Calculated properties

Task: estimate the GGA-PBEsol result for WPt8 (I4/mmm).
Answer: cell volume V 270.6 Å³, number of atoms in the cell 18 and volume per atom 15.03 Å³

Task: estimate the r²SCAN result for Nb5Ir (Cmmm).
Answer: cell volume V 206.0 Å³ and number of atoms in the cell 12

Q: What does r2SCAN+rVV10 give for orthorhombic K2Mg3SiAs4 (C222, #21)?
A: The cell volume V is 509.8 Å³, the number of atoms in the cell is 20 and the volume per atom is 25.49 Å³.

Task: estimate the WC result for trigonal ScAlPAs (P3m1, #156).
Answer: cell volume V (8 atoms) 194.0 Å³

Task: estimate the MS2 result for alpha-BeO.
Answer: cell volume V (Z = 2) 27.30 Å³

Task: estimate the r²SCAN result for triclinic La2PtAuGe4 (P-1, #2).
Answer: cell volume V (16 atoms) 347.2 Å³

Task: estimate the r²SCAN result for cubic TiV6Os (Pm-3, #200).
Answer: cell volume V (8 atoms) 110.6 Å³

Q: What does r²SCAN give for orthorhombic V3Au5 (Amm2, #38)?
A: The cell volume V is 264.3 Å³ and the number of formula units Z is 2.

Q: What does GGA-PBEsol give for monoclinic NaGaCl3Br (Cc, #9)?
A: The cell volume V is 710.7 Å³ and the number of formula units Z is 4.

Task: estimate the r²SCAN result for orthorhombic Hg2NiWO6 (Imm2, #44).
Answer: cell volume V 524.0 Å³ and number of formula units Z 4

Task: estimate the PET-OMat-S (machine-learned potential) result for W2MoGe2Si4 (Fmm2).
Answer: cell volume V (Z = 4) 511.9 Å³

Task: estimate the r²SCAN result for ErMgTl (P-62m).
Answer: cell volume V (Z = 3) 221.2 Å³

Q: What does r2SCAN+D4 give for monoclinic AsSe2 (C2, #5)?
A: The cell volume V is 647.5 Å³, the number of atoms in the cell is 24 and the volume per atom is 26.98 Å³.

Task: estimate the LDA result for CaAl2Si2-type BaCd2As2.
Answer: cell volume V (5 atoms) 129.0 Å³

Q: What does optPBE-vdW give for tetragonal ordered PbS0.5Te0.5 (I-42d, #122)?
A: The cell volume V (16 atoms) is 681.4 Å³ and the volume per atom is 42.59 Å³.

Q: What does r²SCAN give for hexagonal Ta6AlSnC4 (P-6m2, #187)?
A: The cell volume V is 163.4 Å³ and the number of atoms in the cell is 12.